First-principles data

tetragonal V2Fe5SiB2 (No. 127)
functional: DFT (r2SCAN)
resistivity times mean free path along worst axis: 67.3 ×10⁻¹⁶ Ω m²